{"compound": "Zn3TeS2", "space_group": "Cc", "method": "r2SCAN", "max. principal κ_L (300 K, BTE, r2SCAN) [W m-1 K-1]": 14.77, "lattice thermal conductivity enhancement on isotopic purification at 300 K (r2SCAN) [%]": 6.2}
{"compound": "YPaO4", "space_group": "I41/amd", "system": "temperature: 300", "method": "r2SCAN", "max. principal κ_L (300 K, BTE, r2SCAN) [W m-1 K-1]": 9.63, "Tr(κ_L)/3 of the isotopically pure material at 300 K (BTE, r2SCAN functional) [W m-1 K-1]": 9.33, "4ph scattering rate Γ_4ph normalised by the total rate for heat-carrying modes at 300 K (BTE with r2SCAN force constants) [%]": 3.3, "cutoff MFP giving half of the total lattice thermal conductivity at 300 K by the BTE with the r2SCAN meta-GGA [nm]": 22.8, "r2SCAN-BTE κ_l ∥ a at 300 K [W m-1 K-1]": 9.17, "lattice thermal conductivity along the b axis at 300 K (BTE, r2SCAN) [W m-1 K-1]": 9.17}
{"compound": "bromellite (beryllia)", "method": "r2SCAN", "max. principal κ_L (300 K, BTE, r2SCAN) [W m-1 K-1]": 380.94}
{"compound": "ScSbTe3", "space_group": "R3m, no. 160", "system": "temperature: 300", "method": "r2SCAN+rVV10", "max. principal κ_L (300 K, BTE, r2SCAN) [W m-1 K-1]": 3.51, "Tr(κ_L)/3 of the isotopically pure material at 300 K (BTE, r2SCAN functional) [W m-1 K-1]": 2.81, "4ph scattering rate Γ_4ph normalised by the total rate for heat-carrying modes at 300 K (BTE with r2SCAN force constants) [%]": 8.3, "cutoff MFP giving half of the total lattice thermal conductivity at 300 K by the BTE with the r2SCAN meta-GGA [nm]": 28.6, "r2SCAN-BTE κ_l ∥ a at 300 K [W m-1 K-1]": 3.51, "lattice thermal conductivity along the b axis at 300 K (BTE, r2SCAN) [W m-1 K-1]": 3.51}
{"compound": "ordered Hf0.5Zr0.5S3", "space_group": "Pm, no. 6", "system": "temperature: 300", "method": "r2SCAN+rVV10", "max. principal κ_L (300 K, BTE, r2SCAN) [W m-1 K-1]": 21.46, "Tr(κ_L)/3 of the isotopically pure material at 300 K (BTE, r2SCAN functional) [W m-1 K-1]": 11.20, "4ph scattering rate Γ_4ph normalised by the total rate for heat-carrying modes at 300 K (BTE with r2SCAN force constants) [%]": 9.0, "cutoff MFP giving half of the total lattice thermal conductivity at 300 K by the BTE with the r2SCAN meta-GGA [nm]": 73.8, "r2SCAN-BTE κ_l ∥ a at 300 K [W m-1 K-1]": 10.16, "lattice thermal conductivity along the b axis at 300 K (BTE, r2SCAN) [W m-1 K-1]": 21.46}
{"compound": "YAsO4", "space_group": "P21/c", "method": "r2SCAN", "max. principal κ_L (300 K, BTE, r2SCAN) [W m-1 K-1]": 3.34, "phonon thermal conductivity divided by linear expansion coefficient at 300 K from r2SCAN [MW/m]": 0.46}
{"compound": "GaS (gallium(II) sulfide)", "space_group": "R-3m, no. 166", "method": "r2SCAN+rVV10", "max. principal κ_L (300 K, BTE, r2SCAN) [W m-1 K-1]": 33.02}
{"compound": "BaTe2 (barium ditelluride)", "space_group": "I4/mcm, no. 140", "method": "r2SCAN", "max. principal κ_L (300 K, BTE, r2SCAN) [W m-1 K-1]": 1.43}
{"compound": "GeSi8As7", "space_group": "P2/m", "system": "temperature: 300", "method": "r2SCAN", "max. principal κ_L (300 K, BTE, r2SCAN) [W m-1 K-1]": 49.12, "Tr(κ_L)/3 of the isotopically pure material at 300 K (BTE, r2SCAN functional) [W m-1 K-1]": 24.09, "4ph scattering rate Γ_4ph normalised by the total rate for heat-carrying modes at 300 K (BTE with r2SCAN force constants) [%]": 6.2, "cutoff MFP giving half of the total lattice thermal conductivity at 300 K by the BTE with the r2SCAN meta-GGA [nm]": 218.3, "r2SCAN-BTE κ_l ∥ a at 300 K [W m-1 K-1]": 18.26, "lattice thermal conductivity along the b axis at 300 K (BTE, r2SCAN) [W m-1 K-1]": 49.12}
{"compound": "PtHfO4", "space_group": "Imma, no. 74", "system": "temperature: 300", "method": "r2SCAN", "max. principal κ_L (300 K, BTE, r2SCAN) [W m-1 K-1]": 34.60, "Tr(κ_L)/3 of the isotopically pure material at 300 K (BTE, r2SCAN functional) [W m-1 K-1]": 22.58, "4ph scattering rate Γ_4ph normalised by the total rate for heat-carrying modes at 300 K (BTE with r2SCAN force constants) [%]": 4.3, "cutoff MFP giving half of the total lattice thermal conductivity at 300 K by the BTE with the r2SCAN meta-GGA [nm]": 40.7, "r2SCAN-BTE κ_l ∥ a at 300 K [W m-1 K-1]": 17.41, "lattice thermal conductivity along the b axis at 300 K (BTE, r2SCAN) [W m-1 K-1]": 34.60}
{"compound": "Cs2PdAs2", "space_group": "Cmcm, no. 63", "method": "r2SCAN", "max. principal κ_L (300 K, BTE, r2SCAN) [W m-1 K-1]": 0.85}
{"compound": "Mg2SnS4", "space_group": "P2/m, no. 10", "system": "temperature: 300", "method": "r2SCAN+rVV10", "max. principal κ_L (300 K, BTE, r2SCAN) [W m-1 K-1]": 4.15, "Tr(κ_L)/3 of the isotopically pure material at 300 K (BTE, r2SCAN functional) [W m-1 K-1]": 2.58, "4ph scattering rate Γ_4ph normalised by the total rate for heat-carrying modes at 300 K (BTE with r2SCAN force constants) [%]": 5.8, "cutoff MFP giving half of the total lattice thermal conductivity at 300 K by the BTE with the r2SCAN meta-GGA [nm]": 15.9, "r2SCAN-BTE κ_l ∥ a at 300 K [W m-1 K-1]": 1.58, "lattice thermal conductivity along the b axis at 300 K (BTE, r2SCAN) [W m-1 K-1]": 4.15}